Calculated properties

LDA predicts that the (100) surface of In8Al [I4/mmm] (15.2 Å film) has a vacuum work function of 4.0 eV.
r²SCAN predicts that ScCu<sub>3</sub>Zn<sub>9</sub> intermetallic [C2/m] has an ω<sub>p</sub> of 5.14 eV, an RMS Fermi velocity of 5.96 ×10⁵ m/s, a ρλ of 12.0 ×10⁻¹⁶ Ω m², a lowest plasma frequency ω<sub>p</sub> of 5.00 eV, a Drude plasma energy (maximum over directions) of 5.34 eV and a product of resistivity and electron mean free path along the most favourable axis of 11.4 ×10⁻¹⁶ Ω m².
r²SCAN predicts that the strontium lead molybdenum oxide SrPbMo<sub>2</sub>O<sub>8</sub> [I-4m2] has a lead 6s occupation number per atom of 1.9, a centre of gravity of the occupied Pb 6s states with respect to the top of the valence band of -4.53 eV, a lead 6p occupation number per atom of 0.8, a centre of gravity of the occupied Pb 6p states with respect to the top of the valence band of -3.29 eV, a molybdenum 4d occupation number per atom of 3.4 and a centre of gravity of the occupied Mo 4d states with respect to the top of the valence band of -3.71 eV.
r2SCAN with spin–orbit coupling gives holes in LaInF6 [Fm-3m] a highest power factor normalised by the relaxation time at 300 K of 24 ×10¹⁰ W/(m K² s), a highest power factor normalised by the relaxation time at 600 K of 31 ×10¹⁰ W/(m K² s) and a highest power factor normalised by the relaxation time at 900 K of 33 ×10¹⁰ W/(m K² s).
r2SCAN+rVV10 with HSE06 band edges predicts that LiO(10-10) covered by ScAl<sub>3</sub>(110) (remark: this method failed a lab check: a barrier's change between two metals on one substrate) has a barrier height Φ<sub>Bn</sub> of 0.788 eV and a barrier height Φ<sub>Bp</sub> of 3.57 eV.
r²SCAN gives the titanium vanadium nitride Ti<sub>7</sub>VN<sub>8</sub> [Fm-3m] a shear modulus of 201 GPa, an elastic modulus of 490 GPa, a negative ratio of transverse to axial strain of 0.22, a calculated density of 5.48 g cm⁻³, an inverse volume compressibility of 290 GPa and a universal anisotropy factor A<sub>U</sub> of 0.10.
r²SCAN predicts that Pd14AuTe [Amm2] has a 4d-projected local density of states at the Fermi level per eV per palladium atom of 1.20, a 5d-projected local density of states at the Fermi level per eV per gold atom of 0.22, a 5s-projected local density of states at the Fermi level per eV per tellurium atom of 0.090 and a 5p-projected local density of states at the Fermi level per eV per tellurium atom of 0.46.
HSE06 with spin–orbit coupling gives mobile electrons in lithium nitride (Li<sub>3</sub>N) [P6/mmm] a maximum power factor per unit relaxation time (PF/τ) for Seebeck magnitudes ≥ 100 μV/K at 300 K of 10 ×10¹⁰ W/(m K² s).
r²SCAN gives 24R-silicon carbide [R3m] (temperature: 600 K) a third-order force as a percentage of the second-order force for classical thermal displacements of 15, a Γ<sub>4ph</sub> as a percentage of Γ<sub>total</sub> for heat-carrying phonons of 3 and a Wigner coherence term as a percentage of total κ<sub>L</sub> of 1.
r²SCAN predicts that ZrPdZn intermetallic [P6<sub>3</sub>/mmc] has an absorption cross section per unit volume of a small sphere in water from 400 to 700 nm of 14 μm²/μm³ and an absorption cross section per unit volume of a small sphere in water from 700 to 1350 nm of 5.2 μm²/μm³.
GGA-PBEsol gives Au2MnRhS4 [P2/c] (2 + 2 superlattice) an average bond length from Rh to its 6 closest atoms of 2.352 Å and an average bond length from Mn to its 6 closest atoms of 2.297 Å.
PBEsol on HSE06 bands predicts that p-type carriers in β-silicon nitride (remark: The power factor isn't converged with the carriers' mesh of wavevectors) has a total density-of-states effective mass at 300 K of 1.7 m_0, a 300 K effective density of states of the band of 5.4 ×10¹⁹ per cm³, a modeled Seebeck coefficient at a carrier concentration of 1 × 10¹⁸ cm⁻³ and 300 K of 500 μV K⁻¹, a modeled maximum power factor at 300 K of 27 μW/(cm K²), a high-frequency dielectric constant ε<sub>∞</sub> of 3.80 and an ε<sub>s</sub> of 7.7.
r2SCAN+U gives the potassium manganese iron chloride K<sub>2</sub>MnFeCl<sub>6</sub> [I4/m] an on-site magnetic moment m_Mn of 4.47 Bohr magnetons and an on-site magnetic moment m_Fe of -3.60 Bohr magnetons.
r²SCAN predicts that La<sub>2</sub>Mn<sub>2</sub>Si<sub>2</sub>N [C2/m] (remark: metallic, and in good metals electrons carry most of the heat) has a Pugh's ratio B/G of 1.42, a longitudinal sound velocity of 5.37 km s⁻¹, a shear-wave speed c<sub>s</sub> of 3.24 km s⁻¹, a Debye-averaged speed of sound of 3.58 km s⁻¹, a T<sub>D</sub> of 401 K and a minimum phonon thermal conductivity of 0.93 W m⁻¹ K⁻¹.
GGA-PBEsol predicts that the barium titanium oxide Ba<sub>3</sub>Ti<sub>2</sub>O<sub>7</sub> [Fmm2] (at 2.5 GPa) (remark: doubtful) has a minimum first-shell coordination distance d<sub>min</sub> of Ba of 2.695 Å.
r²SCAN gives BaCu<sub>2</sub>GeS<sub>4</sub> [P3<sub>1</sub>21] a conduction-band effective mass parallel to the ab plane of 0.30 m_0 and an electron effective mass along c of 0.31 m_0.
r2SCAN+rVV10 gives TaNiSe3 [Ama2] a DOS at E<sub>F</sub> with SOC of 0.49 per eV per atom.
r²SCAN predicts that TiNbV<sub>4</sub> intermetallic [F-43m] has a shear modulus of 19.7 GPa, an elastic modulus of 56.8 GPa, a negative ratio of transverse to axial strain of 0.44, a calculated density of 6.40 g cm⁻³, an inverse volume compressibility of 168 GPa and a universal anisotropy factor A<sub>U</sub> of 0.11.
r2SCAN+rVV10 predicts that the cesium lanthanum actinium telluride Cs<sub>3</sub>LaAc<sub>2</sub>Te<sub>6</sub> [C2/m] has an actinium 5f occupation number per atom of 0.4, a centre of gravity of the occupied Ac 5f states with respect to the top of the valence band of -1.84 eV, a tellurium 5s occupation number per atom of 1.7, a centre of gravity of the occupied Te 5s states with respect to the top of the valence band of -9.54 eV, a tellurium 5p occupation number per atom of 4.8 and a centre of gravity of the occupied Te 5p states with respect to the top of the valence band of -1.03 eV.
r2SCAN+rVV10 with HSE06 band edges gives a chlorine interstitial in sodium dysprosium chloride Na<sub>3</sub>DyCl<sub>6</sub> [P2<sub>1</sub>/c] (in the growth regime where the defect forms most readily) (remark: further charges may be stable) a ΔH<sub>f</sub> (E<sub>F</sub> = E<sub>VBM</sub> + E<sub>g</sub>/2) of 0.51 eV.
r2SCAN with spin–orbit coupling predicts that mobile electrons in Ruddlesden–Popper NaPrTiO<sub>4</sub> has a Seebeck coefficient at 300 K and a carrier concentration of 1e+18 cm⁻³ of -566 μV K⁻¹, a Seebeck coefficient at 300 K and a carrier concentration of 1e+19 cm⁻³ of -368 μV K⁻¹, a Seebeck coefficient at 300 K and a carrier concentration of 1e+20 cm⁻³ of -171 μV K⁻¹ and a Seebeck coefficient at 300 K and a carrier concentration of 1e+21 cm⁻³ of -28 μV K⁻¹.
HSE06 predicts that RbAc(HF2)2F2 [C2/c] has a theoretical bandgap of 8.9 eV.
r²SCAN gives Ti<sub>2</sub>RuIr<sub>2</sub>GeSi [Cc] a bulk elastic modulus of 224 GPa.
r²SCAN gives the magnesium cadmium mercury telluride MgCdHg<sub>2</sub>Te<sub>4</sub> [P3m1] a CBM effective mass of 0.04 m_0.
r²SCAN predicts that ScZr6In [P-6m2] (remark: metallic, and in good metals electrons carry most of the heat) has a Pugh's ratio B/G of 2.05, a longitudinal sound velocity of 4.84 km s⁻¹, a shear-wave speed c<sub>s</sub> of 2.63 km s⁻¹, a Debye-averaged speed of sound of 2.94 km s⁻¹, a T<sub>D</sub> of 307 K and a minimum phonon thermal conductivity of 0.69 W m⁻¹ K⁻¹.
r²SCAN predicts that Sc<sub>4</sub>Ru<sub>2</sub>ZnSn intermetallic [R-3m] has a formation energy from the elements of -0.6 eV per atom.
r2SCANh predicts that the dysprosium scandium selenide DyScSe<sub>3</sub> [Pnma] has a formation energy from the elements of -2.1 eV per atom.
GGA-PBEsol gives the platinum lead fluoride PtPbF<sub>6</sub> [R-3] a frequency of the lowest Γ-point optical mode (negative values denote imaginary frequencies) of 85.17 cm^-1, an ε<sub>∞</sub> (isotropic average) of 3.249 and an isotropically averaged refractive index n(λ → ∞) of 1.802.
GGA-PBEsol predicts that YInO3 [Pnma] (+3% biaxial strain in the (001) plane, other dimensions held) has a strain-induced change in total energy of 24.84 meV per atom and an avg. in-plane stress (+ = tension) of 9.611 GPa.
r²SCAN predicts that magnesium tin nitride (MgSnN<sub>2</sub>) [Pna2<sub>1</sub>] (remark: signs depend on the cell's orientation) has an electronic contribution to the electro-optic coefficient r33 of 0.22 pm/V, an electronic contribution to the electro-optic coefficient r23 of 0.10 pm/V, an electronic contribution to the electro-optic coefficient r42 of 0.09 pm/V, an electronic contribution to the electro-optic coefficient r13 of 0.37 pm/V and an electronic contribution to the electro-optic coefficient r51 of 0.36 pm/V.
PBEsol+DMFT gives phosphorus at the sulfur position (next to 1 Cr and 2 Sb) in Sb<sub>2</sub>CrS<sub>6</sub> [P-1] (1 of 24 replaced) a largest long-lived d-shell local moment in the paramagnetic state of 2.952 Bohr magnetons and a largest unscreened (instantaneous) d-shell local moment of 3.220 Bohr magnetons.
r2SCAN+rVV10 gives CsK<sub>2</sub>SbS<sub>4</sub> [I-42m] a conduction-band effective mass parallel to the ab plane of 1.4 m_0 and an electron effective mass along c of 1.1 m_0.